First-principles data

* tetragonal FeInO (P4/mmm): r²SCAN+rVV10 convex hull distance ΔE_hull 396 meV per atom, crystal binding energy relative to isolated atoms 4.14 eV/atom, DOS(EF) 0.38 per eV per atom, unrenormalised electronic heat capacity coefficient 2.73 mJ/(mol K²), ρ 6.20 g/cc
* orthorhombic Au4Ga2Sn (Cmmm): DFT (r2SCAN) convex hull distance ΔE_hull 67 meV per atom, crystal binding energy relative to isolated atoms 3.34 eV/atom, DOS(EF) 0.35 per eV per atom, unrenormalised electronic heat capacity coefficient 5.74 mJ/(mol K²), ρ 12.71 g/cc, formation enthalpy with spin-orbit coupling -0.102 eV/atom